formula & measured & theory & fast impact-ionisation onset E$_{onset}$ (electrons, G0W0) [eV] & one-shot GW band gap adopted for the impact-ionization rate calculation [eV] & G0W0 onset of fast hole-initiated impact ionisation [eV] & G0W0 electron lifetime at 15 eV above the CBM [fs] \\
\hline
α-GaN & band gap 3.39 eV (bulk) & G0W0 from r2SCAN & 10.7 & 3.51 & 11.9 & 1.57 \\